First-principles data

Within r2SCAN, Ag₃AuZn₆ [P2₁/m] is found to have a volume of the conventional unit cell of 306.4 Å³, a number of atoms in the cell of 20 and a volume per atom of 15.32 Å³.
WOsAl [I4mm] was studied in r2SCAN, where its volume of the conventional unit cell (6 atoms) equals 86.46 Å³.
ZnIn2S4 [C2/c] was studied in PBE, where its volume of the conventional unit cell (Z = 4) equals 744.5 Å³.
Within r2SCAN, Ru₂Zn₂Ge [P4/mbm] is found to have a unit-cell volume (10 atoms) of 149.8 Å³.
Within r2SCAN, CdZn₃Se₂Te₂ [R3m] is found to have a unit-cell volume (hexagonal axes) of 650.9 Å³, a number of formula units Z of 3 and a volume per atom of 27.12 Å³.
Within PBEsol, ZnSe is found to have a unit-cell volume of 178.3 Å³ and a number of formula units Z of 4.
Within r2SCAN+rVV10, K₂PbCl₆ [Fm3̄m] is found to have a unit cell volume (36 atoms) of 1005 Å³.
LuCO₃(OH) [C2/m] was studied in r2SCAN+D4, where its unit cell volume (Z = 4) equals 379.4 Å³.
Within PBE+D3, wurtzite AlAs [P63mc] is found to have a volume of the unit cell (4 atoms) of 92.78 Å³ and a volume per atom of 23.19 Å³.
Within PBEsol, TaNbMo₃ [Cm] is found to have a unit cell volume (10 atoms) of 161.3 Å³ and a volume per atom of 16.13 Å³.
Within HSE06+D3, SbN₉ [R3̄] is found to have a conventional cell volume (hexagonal axes, 60 atoms) of 904.5 Å³.
Within PBE+D3(BJ), Te [C2/m] is found to have a conventional cell volume of 188.3 Å³ and a number of atoms in the cell of 6.
TaPt₆Sn [P4/mmm] was studied in MACE-MPA-0 (machine-learned potential), where its cell volume (8 atoms) equals 130.8 Å³.
SrRuO₃ [P2₁/m] was studied in HSE06, where its unit cell volume equals 124.1 Å³ and its number of formula units Z equals 2.
ScAgGaSn [Pmmm] was studied in PBEsol, where its unit cell volume equals 75.62 Å³, its number of formula units Z equals 1 and its volume per atom equals 18.90 Å³.
Ti5Nb5Sn6 [Amm2] was studied in r2SCAN, where its conventional cell volume (32 atoms) equals 611.8 Å³ and its volume per atom equals 19.12 Å³.
Within r2SCAN, LaSc₁₅Ta₁₆O₆₄ [C2] is found to have a unit cell volume (Z = 2) of 2262 Å³ and a volume per atom of 11.78 Å³.
CdHg₃Te₄ [Amm2] was studied in PET-MAD-S 1.6 (machine-learned potential), where its cell volume V equals 567.1 Å³ and its number of atoms in the cell equals 16.
Zr2VCo3 [P63/mmc] was studied in r2SCAN, where its unit cell volume (Z = 2) equals 170.2 Å³.
NaBa₄B₁₀O₁₈ClF₂ [P2₁/c] was studied in r2SCAN, where its volume of the conventional unit cell equals 885.6 Å³ and its number of atoms in the cell equals 72.
Within MACE-MPA-0 (machine-learned potential), AuCu2Al [P4/mmm] is found to have a unit cell volume (Z = 1) of 56.00 Å³.
TaRu₅ [P4/mmm] was studied in PBEsol, where its volume of the conventional unit cell (6 atoms) equals 84.54 Å³.
Within HSE03+SOC, CoPdSn₂ [P3̄m1] is found to have a unit cell volume (Z = 1) of 72.82 Å³.
NaCuCo₂F₈ [Cmmm] was studied in r2SCAN+U, where its volume of the unit cell (Z = 2) equals 280.3 Å³.
Within r2SCAN, CoTiO₃ [R3c] is found to have a unit cell volume (hexagonal axes) of 305.1 Å³, a number of atoms in the cell of 30 and a volume per atom of 10.17 Å³.
Within r2SCAN, LuTaS₄ [P2/c] is found to have a unit-cell volume (Z = 2) of 254.1 Å³ and a volume per atom of 21.18 Å³.
Within r2SCAN, Al2NiCu2 [I4/mmm] is found to have a conventional cell volume (Z = 2) of 120.6 Å³.
Sr₂Zr₂Bi₃Cl₃ [Amm2] was studied in PET-OMat-S (machine-learned potential), where its unit cell volume (20 atoms) equals 658.4 Å³.
LiBTe₂ [I4̄2d] was studied in HSE06+D3, where its unit cell volume equals 349.0 Å³ and its number of formula units Z equals 4.
Within PET-MAD-S 1.6+D3(BJ) (machine-learned potential), In₇AlSb₈ [R3m] is found to have a unit cell volume (hexagonal axes) of 1617 Å³, a number of formula units Z of 3 and a volume per atom of 33.69 Å³.
Within r2SCAN, SrCaF₄ [Cmcm] is found to have a unit-cell volume of 426.4 Å³, a number of atoms in the cell of 24 and a volume per atom of 17.77 Å³.
Within PBEsol, SiGe₈C [Cm] is found to have a volume of the conventional unit cell of 409.5 Å³, a number of formula units Z of 2 and a volume per atom of 20.48 Å³.